DFT results

Formula & Space group & System & Theory & Remark & Result \\
\hline
half-Heusler LaPdBi & - & at a temperature of 300 K & r2SCAN+rVV10 & - & heat-carrier mean free path (median) 19 nm; κ-weighted median phonon speed 1.8 km s⁻¹; median phonon lifetime (heat-carrying modes) 9.7 ps \\
Ta5Cr & C2/m & -2% uniaxial strain along [001] & GGA-PBEsol & - & calculated band gap 0.00 eV \\
Sr$_{2}$Ga$_{3}$ & No. 63 & - & PET-OMAD-S (machine-learned potential) & - & V/N 27.1 A^3/atom \\
La$_{2}$AuGe$_{3}$ & No. 44 & - & r2SCAN meta-GGA & - & L* (CIELAB colour) 74; a* value 1; CIE 1976 b* coordinate 1; chroma (C*$_{ab}$) 2 \\
TiTa$_{2}$Nb$_{4}$ & No. 12 & - & r2SCAN meta-GGA & - & density of states N(E) averaged over approximately E$_{F}$ ± 0.2 eV 1.357 states/eV per atom \\
MgTi4InC2 & P-6m2 & - & TM & - & density of states N(E) averaged over approximately E$_{F}$ ± 0.4 eV 0.585 states/eV per atom \\
Fe$_{2}$RhAu & No. 47 & - & r2SCAN meta-GGA & - & absolute value of the spin moment μ$_{S}$ at the Fe site (SOC included) 3.25 Bohr magnetons; absolute value of the spin moment μ$_{S}$ at the Rh site (SOC included) 0.84 Bohr magnetons; net spin moment μ$_{S}$ from a spin-orbit calculation 7.23 μB per formula unit \\
ScHfCuZn & No. 99 & - & r2SCAN meta-GGA & - & EFG tensor eigenvalue V$_{zz}$ for Zn -0.29 ×10²¹ V/m²; η$_{Q}$(Zn) 0.00; absolute value of eQV_zz/h at the zinc nucleus 0.842 MHz; highest pure quadrupole resonance frequency of zinc 0.253 MHz \\
Al3Ga3P4As2 & P3m1 & - & GGA-PBEsol & - & m$_{h}$* (harmonic average over directions) 0.245 mₑ; isotropic shear modulus μ (Hill approximation) 46.37 GPa; Young's modulus (Voigt–Reuss–Hill average) 116.7 GPa; elastic tensor component C$_{11}$ 150.6 GPa; elastic tensor component C$_{12}$ 49.35 GPa \\
NSe$_{2}$Cl$_{3}$ & No. 14 & - & r2SCAN+rVV10 & - & occupation n_2p per N atom 3.4; occupied N 2p band center relative to the valence band maximum -3.86 eV; occupation n_4p per Se atom 3.0; occupied Se 4p band center relative to the valence band maximum -4.04 eV; occupation n_3p per Cl atom 5.3; occupied Cl 3p band center relative to the valence band maximum -2.34 eV \\
Ni8GaAs2 & Immm & (001) surface, no spin & GGA-PBEsol & - & γ$_{surf}$ 1.72 J m⁻² \\
Mg$_{2}$Pd$_{6}$Cu & No. 136 & - & r2SCAN meta-GGA & - & average volume of magnesium atoms by Bader partitioning 5.3 Å^3; average volume of palladium atoms by Bader partitioning 18.3 Å^3; average volume of copper atoms by Bader partitioning 12.1 Å^3 \\
La$_{3}$NiZn & No. 12 & - & r2SCAN meta-GGA & - & calculated band gap 0.00 eV \\
Ti$_{3}$GaN & No. 63 & - & r2SCAN meta-GGA & metallic, and in good metals electrons carry most of the heat & Wiedemann–Franz electronic thermal conductivity at 300 K 24 W/mK; Pugh's ductility index (B/G) 1.47; v$_{l}$ 7.56 km s⁻¹; transverse acoustic velocity 4.51 km s⁻¹; average sound velocity 4.99 km s⁻¹; θ$_{D}$ 624 K; theoretical minimum κ$_{L}$ 1.6 W/mK \\
amorphous 58.7Al$_{2}$O$_{3}$–23.8SrO–17.5ZrO$_{2}$ (mol%) & - & - & r2SCAN+rVV10 & a learned potential made the glass; this method failed its lab check; its conductivities tend to be low & Allen-Feldman thermal conductivity at 100 K 0.451 W/mK; Allen-Feldman thermal conductivity at 150 K 0.667 W/mK; Allen-Feldman thermal conductivity at 200 K 0.827 W/mK; Allen-Feldman thermal conductivity at 250 K 0.944 W/mK; Allen-Feldman thermal conductivity at 400 K 1.14 W/mK; Allen-Feldman thermal conductivity at 500 K 1.21 W/mK \\
AgBi$_{2}$S$_{3}$Cl & No. 11 & - & r2SCAN meta-GGA & - & rigidity modulus 18.4 GPa; elastic modulus 49.2 GPa; Poisson's ratio (μ) 0.34; ρ 6.59 g/cm^3; modulus of hydrostatic compression 50.3 GPa; universal anisotropy index (5G_V/G$_{R}$ + K$_{V}$/K$_{R}$ − 6) 0.53 \\
RuFeSrGe2 & I-4m2 & - & r2SCAN meta-GGA & - & L* (CIELAB colour) 74; a* value -3; CIE 1976 b* coordinate 1; chroma (C*$_{ab}$) 3 \\
α-V2O5 & Pmmn & interstitial O, in the growth that favours it most & r2SCAN+rVV10 with HSE06 band edges & further charges may be stable & E$_{f}$(q = 0, E$_{F}$ = E$_{VBM}$) 1.83 eV; E$_{f}$(q = -2, E$_{F}$ = E$_{VBM}$) 7.10 eV \\
weberite-type calcium pyroantimonate & - & at a temperature of 300 K & r2SCAN meta-GGA & - & intragrain lattice thermal conductivity along a for a grain size of 100 nm 2.4 W/mK; b-axis lattice thermal conductivity of a single 100 nm grain 2.6 W/mK; c-axis lattice thermal conductivity of a single 100 nm grain 2.1 W/mK \\
ordered Mg$_{0.2}$Cd$_{0.4}$Zn$_{0.4}$S & No. 44 & - & HSE06 hybrid DFT & - & d$_{max}$ from Cd to its first coordination shell 2.532 Å \\
LaYTi$_{2}$O$_{6}$ & No. 26 & - & r2SCAN+U & - & ⟨q$_{Bader}$⟩(La) 2.10 e; ⟨q$_{Bader}$⟩(Y) 2.23 e; ⟨q$_{Bader}$⟩(Ti) 2.04 e; ⟨q$_{Bader}$⟩(O) -1.40 e \\
tetragonal YNbO4 & I41/a & - & r2SCAN meta-GGA & - & formation energy -3.46 eV atom⁻¹ \\
Na2SrPuS4 & P2/m & - & r2SCAN meta-GGA & - & V/N 24.4 A^3/atom \\
InGeO$_{3}$ & No. 162 & - & r2SCAN meta-GGA & - & Pugh's ductility index (B/G) 2.42; v$_{l}$ 5.78 km s⁻¹; transverse acoustic velocity 2.98 km s⁻¹; average sound velocity 3.34 km s⁻¹; θ$_{D}$ 407 K; theoretical minimum κ$_{L}$ 1.1 W/mK \\